First-principles data

Crystal & Space group & lab value & Method & net magnetic moment μ [μ_B/atom] \\
\hline
Ni$_{3}$Pd$_{2}$Cu & C2/m, monoclinic & - & r²SCAN & 0.45 \\
L10 NiPt & - & NiPt (disordered, Fm-3m): saturation moment per atom = 0.25 μB (disordered, vibrating sample magnetometer) & r²SCAN & 0.61 \\
Ni$_{2}$InSbO$_{6}$ & R3, rhombohedral & - & r²SCAN+U & 0.00 \\
Ca$_{2}$MnRh$_{2}$ & C2/c, monoclinic & - & r²SCAN & 0.00 \\